Computed values

NdRu2P2 [No. 139] | r2SCAN | avg. Bader vol. (Nd) 18.9 Å^3 | avg. Bader vol. (Ru) 16.1 Å^3 | avg. Bader vol. (P) 16.7 Å^3
MgFeRh4Ga2 [No. 123] | r2SCAN | avg. Bader vol. (Mg) 4.8 Å^3 | avg. Bader vol. (Fe) 10.0 Å^3 | avg. Bader vol. (Rh) 17.7 Å^3 | avg. Bader vol. (Ga) 11.6 Å^3